Crystal & Symmetry & Theory & Mean distance from the Mg site to its 12 nearest neighbours [Å] \\
\hline
Cu$_{4}$MgSn & C2/m & r²SCAN & 2.745 \\